In the laboratory, CuSb2Ti5 (I4/mcm, Z = 4, powder, X-ray Rietveld refinement) shows a unit cell volume of 576 Å³.
In the laboratory, UPb3 (AuCu3 type, Pm-3m, Z = 1) shows a unit cell volume of 110 Å³.